DFT results

Compound & Space group & Method & Result \\
\hline
Sc6Mn2In intermetallic & No. 71 & r2SCAN & cell volume 788.0 Å³; number of formula units Z 4; volume per atom 21.89 Å³ \\
thallium zirconium sulfide TlZrS2 & No. 166 & r2SCAN & unit cell volume (hexagonal axes) 314.8 Å³; number of formula units Z 3 \\
Fe6CoNi intermetallic & No. 187 & EAM (force field) & volume of the unit cell 92.58 Å³; number of formula units Z 1 \\
cesium copper hydride CsCuH2 & No. 140 & r2SCAN & cell volume (Z = 4) 344.2 Å³ \\